tetragonal Hg2ZnSTe2 (No. 119) / AM05 / theoretical energy separation between the highest filled and lowest empty states: 0.000 eV
monoclinic Y4Ge7 (yttrium germanide) (No. 4), germanium-site indium (site 2 of 7), 1/28 substitution / HSE06 / theoretical energy separation between the highest filled and lowest empty states: 0.000 eV
epsilon-indium monoselenide, selenium-site phosphorus (site 1 of 2), 1/16 substitution / rev-vdW-DF2 (remark: doubtful: the moment doesn't fit the electron count, so bands are partly filled on this k-mesh) / theoretical energy separation between the highest filled and lowest empty states: 0.000 eV
orthorhombic ordered SnSe0.25Te0.75 (No. 65), neutral selenium vacancy defect, simulation box of 32 atoms / r²SCAN+SOC / theoretical energy separation between the highest filled and lowest empty states: 0.000 eV